First-principles data

When GeSi5 (P2/m) is calculated with WC, the theoretical band gap is 0.42 eV.
We ran HLE17 on Pt5Ag (P4/mmm) (+1.6% biaxial strain in the (100) plane) and found that its theoretical band gap is 0.00 eV.
We ran HSE06 hybrid DFT on Ac2YHoO6 (#14) (remark: 4f levels left out) and found that its theoretical band gap is 5.83 eV.
When NbAg3S2Te2 (#5) is calculated with HSE06 hybrid DFT, the theoretical band gap is 0.98 eV.
We ran HSE06 hybrid DFT on Cu2LaRbAs2 (#164) and found that its theoretical band gap is 0.00 eV.
When Fe3GaAs2 (R-3m) is calculated with r2SCAN meta-GGA, the theoretical band gap is 0.00 eV.
When MgCN2 (#166) is calculated with r²SCAN+rVV10, the theoretical band gap is 4.23 eV.
We ran HSE06 hybrid DFT on Cs2SbBr6Cl (#225) and found that its theoretical band gap is 0.85 eV.
We ran HSE06 hybrid DFT on RuScCa2O6 (#12) (on the lattice of Sr2ScRuO6) and found that its theoretical band gap is 2.02 eV.
When Zn9Pd2Y3 (#71) is calculated with r2SCAN meta-GGA, the theoretical band gap is 0.00 eV.
We ran r2SCAN meta-GGA on SnCd5STeSe4 (#8) and found that its theoretical band gap is 0.00 eV.
When NaY3F10 (Fm-3m) is calculated with r2SCAN meta-GGA, the theoretical band gap is 7.25 eV.